Calculated properties

* ThIrGe2Si (Imm2): r²SCAN net moment 0.00 μB/formula unit
* hexagonal Mn₆Bi₂P (P6̄2m): DFT-LDA (remark: another spin order may be lower) net moment 17.39 μB/formula unit
* tetragonal Zn₅Te₄S (I4̄m2): r²SCAN+rVV10 net moment 0.00 μB/formula unit
* orthorhombic La₂Pd₄Zn₅ (Fmmm): r²SCAN net moment 0.00 μB/formula unit
* Ag2ZrIn (Fm-3m): r²SCAN net moment 0.00 μB/formula unit
* half-Heusler MgAgAs: r²SCAN net moment 0.00 μB/formula unit
* tetragonal Ba₂Cu₂AmNbO₈ (P4/mmm): r²SCAN+U net moment 0.00 μB/formula unit
* cubic Ti₄FeS₈ (F4̄3m): WC (remark: another spin order may be lower) net moment 2.64 μB/formula unit
* monoclinic Rb₂Tl₂Al₃F₁₃ (P2/m): r²SCAN+rVV10 net moment 0.00 μB/formula unit
* pyrochlore yttrium hafnate: HSE net moment 0.00 μB/formula unit
* monoclinic Y₃CoPd (P2₁/m): r²SCAN net moment 0.00 μB/formula unit
* tetragonal RbMgSb (P4/nmm): r²SCAN+rVV10 net moment 0.00 μB/formula unit
* tetragonal Tl₂MnGeTe₄ (I4̄2m): GGA-PBE net moment 0.00 μB/formula unit
* monoclinic Pt₅Au₃Zn₄ (P2/m): DFT-LDA net moment 0.00 μB/formula unit
* WRe2Se4 (P-1): r²SCAN+rVV10 net moment 0.00 μB/formula unit
* tetragonal CdCo₂AsP (I4mm): r²SCAN (remark: another spin order may be lower) net moment 1.27 μB/formula unit
* tetragonal MnPd (P4/mmm): r²SCAN (remark: not the ground state) net moment 4.58 μB/formula unit
* D022 TaPd₃ (I4/mmm): vdW-DF3-opt2 net moment 0.00 μB/formula unit
* orthorhombic Cs₂Th₃Ir₇Si₇ (Amm2): r²SCAN+rVV10 net moment 0.00 μB/formula unit
* hexagonal CsBaSb (P6̄2m): r²SCAN+rVV10 net moment 0.00 μB/formula unit
* monoclinic K₃Pr₂YS₆ (C2/m): r²SCAN (remark: another spin order may be lower) net moment 4.00 μB/formula unit
* tetragonal Cr₂NiPt₅ (I4/mmm): r²SCAN (remark: another spin order may be lower) net moment 7.24 μB/formula unit
* orthorhombic GaAlSbAs (I2₁2₁2₁): r²SCAN+rVV10 net moment 0.00 μB/formula unit
* Sc3Tl2 (Immm): r²SCAN (remark: the magnetic order is undecided) net moment 0.00 μB/formula unit